Calculated properties

crystal; space group; system; functional; remark; surface energy [J/m²]
Zn3TeS2; Cc, #9; (010)-oriented surface; r2SCAN+rVV10; -; 0.5
Ga3AlAs3Sb; R3m, #160; (11-20)-oriented surface, 10.2 Å thick film; PBEsol+D3(BJ); doubtful: it includes the strain energy of another functional's geometry; 0.9
YPt2Sn; P63/mmc, #194; (10-16)-oriented surface; DFT (r2SCAN); -; 1.4
ScPt2B; P6222; (0001) surface; DFT (r2SCAN); -; 1.9
Heusler Rh2NiSn; -; (110)-oriented surface, 6.5 Å thick film; optPBE-vdW; doubtful: it includes the strain energy of another functional's geometry; 1.5
LiSc4Ge4; Pnma; (120) surface; DFT (r2SCAN); -; 1.2
Nb2PtGa3; P63/mmc; (10-10) surface, ending in Nb2Ga over 2 Ga; DFT (r2SCAN); -; 1.7
BaHgGeSe4; Ama2, #40; (100)-oriented surface; r2SCAN+rVV10; -; 0.5